crystal, space group, method, remark, total spin moment per formula unit [μB]
RhPtGe, Pnma, r²SCAN, -, 0.00
WNbCrN3, R32, HSE03, another spin order may be lower, 2.05
Cs2MoNaF6, Fm-3m, HSE06@PBE, other calculations of this phase find no net moment, 3.0
Al35GeAs18P18, Pm, r2SCANh, -, 0.00
Tc2AlGe3, Amm2, r²SCAN, -, 0.00
TiVCr, Cmcm, r²SCAN, -, 0.00
Mn2FeTaO6, R3, r2SCAN+U, -, 0.00
hexagonal antiperovskite Ba3SbN, -, PBE, -, 0.00
YAuH2, P4/nmm, PBEsol, -, 0.00
CsCuFe2S4, C2, r²SCAN, -, 0.00
TbRhIn, P-62m, r²SCAN, 4f moments left out, 0.00
SrNpO4, R-3m, PBE, -, 1.00
ZrCrRuAl, F-43m, r²SCAN, -, 3.0
RbCaMnCl6, C2, r2SCAN+U+rVV10, -, 4.00
Ti4Co7Ge, P-3m1, r²SCAN, -, 0.00
Mn5FeC3, Pmn2_1, r²SCAN, -, 15.44